First-principles data

* TiN(100) (Fm3̄m)/YBO₃(100) (Cmcm) interface: r2SCAN+rVV10 (remark: this method failed a lab check: work of separation) interfacial work of separation 1.06 J m⁻²
* Cu4Al [P213]: r2SCAN elastic shear modulus 56 GPa, elastic modulus (E) 148 GPa
* RuCoNi2Si8 [P4/mmm]: LDA formation enthalpy -0.49 eV/atom
* CrFe₁₂Ge₃ [Pm3̄m]: r2SCAN reflectance at 450 nm 53 %, reflectance at 550 nm 65 %, reflectance at 633 nm 68 %, reflectance at 650 nm 67 %
* Ba₂AgAu₂ [C2/m]: r2SCAN minimum Ag–Au interatomic distance 2.79 Å, minimum Ba–Au interatomic distance 3.42 Å
* PuAm2O6 [P-3m1]: r2SCAN DOS at EF with SOC 0.84 per eV per atom
* Mg4HgS2Se3 [R3m], +2.4% shear strain between [11-20] and [0001]: HSE06 computed band gap 1.69 eV
* OsAs₂Se [Pnnm]: r2SCAN volume per atom 18.6 Å³ per atom
* GdTaO₄(001) (P2/c)/HfZrO₄(001) (P1̄) [baddeleyite (001)] interface: r2SCAN+rVV10 interfacial work of separation 2.80 J m⁻², closest atomic contact across the interface 2.19 Å, interface dipole barrier -0.19 eV
* Mn(SeO₃)₂ [P2₁/c]: r2SCAN+U percentage change in lattice constant a for a volume change of 1% 0.08, percent change in lattice parameter b per 1% change in volume 0.72, % change in c per 1% change in cell volume 0.20
* Zr₃Nb₂Ir₃ [P6₃/mcm]: r2SCAN elastic stiffness C11 301 GPa, elastic stiffness C12 145 GPa, elastic stiffness C13 127 GPa, elastic stiffness C33 346 GPa, elastic stiffness C44 55.7 GPa
* CrP₃O₉ [P2₁/c]: r2SCAN+U total magnetic moment per atom 0.00 μ_B/atom